Simulation summary

Ca2 S3 Sr1 in Immm; r2SCAN; elastic stiffness C11: 109 GPa; elastic stiffness C12: 22.1 GPa; elastic stiffness C13: 42.9 GPa; elastic stiffness C22: 128 GPa; elastic stiffness C23: 22.2 GPa; elastic stiffness C33: 109 GPa
Ga4 La1 Pt6 in P6̄m2; r2SCAN; elastic stiffness C11: 237 GPa; elastic stiffness C12: 152 GPa; elastic stiffness C13: 143 GPa; elastic stiffness C33: 229 GPa; elastic stiffness C44: 47.9 GPa